Simulation summary

Al₃CuO₅ [P2₁/m] by r²SCAN → magnetic moment 0.0 μB per atom
In₂Ba₈P [C2/m] by r²SCAN → magnetic moment 0.0 μB per atom
manganese aluminum [Pm3̄m] by PBEsol+SOC → magnetic moment 1.1 μB per atom
gamma titanium aluminide by AM05 → magnetic moment 0.0 μB per atom
MnCoSeO₆ [C2/c] by r²SCAN+U → magnetic moment 0.4 μB per atom
GaNiCoTa [F4̄3m] by r²SCAN → magnetic moment 0.0 μB per atom
Cu₃Mo [Pm3̄n] by r²SCAN → magnetic moment 0.7 μB per atom
Mn₄MgSe₂Te₃ [I4̄m2], magnetic ordering: ferromagnetic by r²SCAN → magnetic moment 2.0 μB per atom